First-principles data

[GGA-PBE] CsCl-type LiAg: formation energy per atom = -0.22 eV/atom
[r²SCAN+U+rVV10] Co2 F1 O4 P1 [C2/c]: maximum magnetic moment on an individual atom = 2.61 μ_B, magnetisation μ0M = 0.00 T, E(lowest non-FM order) − E(FM) = -4 meV per magnetic atom
[PBEsol+DMFT at 600 K, paramagnetic] Cl5 K1 Mn1 Rb1 [P4/nmm]: largest single-axis instantaneous local moment from dynamical mean-field theory = 4.12 μ_B, largest PM-state long-lived site magnetic moment along one axis calculated with DMFT = 4.0 μ_B, PM-phase electronic gap within DMFT = 1.2 eV
[r²SCAN+rVV10] Cu2 Mg1 Si1 Te4 [I-42m]: total magnetic moment per atom = 0.00 Bohr magnetons per atom
[GGA-PBEsol] cubic BaF2 [Fm-3m], +3% uniaxial strain along [110]: energy difference ΔE with respect to the unstrained lattice = 3.612 meV atom⁻¹, stress along the uniaxial loading direction (positive for tension) = 2.002 GPa
[r²SCAN] Hf1 N2 Zr1 [P4/mmm]: Debye temperature ΘD from the average sound velocity = 570.8 K
[r²SCAN+rVV10] Cs4Te2Se3S [Pc]: cell volume per atom = 37.8 A^3/atom
[r²SCAN] Ge4 Hf3 Ni4 [Immm]: cell volume per atom = 14.7 A^3/atom
[r²SCAN] TaFeCo2 [Fm-3m]: formation energy per atom = -0.15 eV/atom
[r²SCAN+rVV10] Mg9Se8I2 [P-3m1]: density = 4.33 g/cm^3, cohesive energy per atom = 3.56 eV/atom
[DFT-LDA] A15 V3Pt [Pm-3n]: average DOS within approximately ±0.2 eV of the Fermi level = 1.306 states/eV per atom
[DFT-LDA] 2H-MoTe2, 2D sheet, 3 layers: cleavage energy = 0.25 J/m2
[r²SCAN] Ba2 Mo1 O5 [P2_1/c]: total magnetic moment per atom = 0.00 Bohr magnetons per atom
[an independent-particle absorption spectrum (r²SCAN+rVV10, shifted to HSE06's gap)] Br2 F1 Sr1 [I4/mmm]: double refraction for 589 nm light = 0.325, n(589 nm) = 1.74, calculated blueshift of the optical absorption onset from the electronic band gap = 2.32 eV
[r²SCAN+rVV10] I2 O3 Si2 [P321]: density = 3.14 g/cm^3, energy above the convex hull of competing phases = 61 meV atom⁻¹, cohesive energy per atom = 5.06 eV/atom
[r²SCAN] Cr1 F4 Rb1 [P4/mbm]: density = 3.98 g/cm^3, cohesive energy per atom = 4.44 eV/atom